Simulation summary

## Ti2TaVGe2 [Immm]
HSEsol+SOC results
unit cell volume: 184.6 Å³
number of formula units Z: 2
volume per atom: 15.38 Å³

## Tl2CuAsO4 [P21/c]
r2SCAN results
unit cell volume (Z = 4): 554.2 Å³

## In3AlP2Sb2 [Cmm2]
r2SCAN results
unit cell volume: 459.1 Å³
number of formula units Z: 2

## Ca2SrSnF8 [P4mm]
PBE+D3(BJ) results
unit cell volume: 185.4 Å³
number of formula units Z: 1
volume per atom: 15.45 Å³

## BaSrInRh3O8 [R3m]
PBE0-1/3 results
unit cell volume (hexagonal axes, Z = 3): 607.6 Å³

## L12 Pt3Ag
rVV10 results
unit cell volume (Z = 1): 65.70 Å³

## Ti15VO24 [P1]
r2SCAN+U results
unit cell volume: 430.8 Å³
number of atoms in the cell: 40

## 1T-CrTe2 [P-3m1]
r2SCAN+rVV10 results
unit cell volume (3 atoms): 77.97 Å³